r²SCANh gives cubic SrMg₂₄Zn₇S₃₂ in P4̄3m a total magnetic moment of 0.00 μB/formula unit.